Computed values

r²SCAN gives ScCo4As2 (P42/mnm) a magnetic moment of 6.0 μB per formula unit. LDA gives Mn₃Sn (P6₃/mmc) (remark: other calculations of this phase find no net moment) a magnetic moment of 5.88 μB per formula unit. r²SCAN gives KOsOCl₄ (C2/m) (remark: doubtful; other calculations of this phase find no net moment) a magnetic moment of 1.00 μB per formula unit. HISS predicts that CrFe₅Ni₆ (C2/m) has a magnetic moment of 21.63 μB per formula unit. HSEsol predicts that Cu2CoSnS4 (Fmm2) has a magnetic moment of 0.00 μB per formula unit. WC gives FeCoPd (Imm2) (remark: another spin order may be lower) a magnetic moment of 4.77 μB per formula unit. N12 gives Rh₂Co₁₂NiPt (I4/mmm) (remark: another spin order may be lower) a magnetic moment of 21.05 μB per formula unit. r²SCAN gives Na2Mn3VO8 (R-3m) (remark: another spin order may be lower) a magnetic moment of 11.99 μB per formula unit. r²SCAN gives Ag2Ni5Ge4O14 (P-1) (remark: another spin order may be lower) a magnetic moment of 2.0 μB per formula unit. r2SCAN+rVV10 gives orthorhombic calcium zirconate (Pnma) a magnetic moment of 0.00 μB per formula unit. GGA-PBEsol predicts that VPt₃ (Pm3̄m) has a magnetic moment of 1.27 μB per formula unit. r2SCAN+rVV10 predicts that VCr2CoAs3 (C2/m) has a magnetic moment of 4.93 μB per formula unit. r²SCAN predicts that ZrTaN (P4/nmm) has a magnetic moment of 0.00 μB per formula unit. r2SCAN+rVV10 gives W₃MoSe₈ (P6̄m2) a magnetic moment of 0.00 μB per formula unit. r²SCAN gives BaFe2P2 (I4/mmm) a magnetic moment of 0.00 μB per formula unit. r²SCAN predicts that BaFeRh₃As₃ (Cmme) has a magnetic moment of 0.00 μB per formula unit.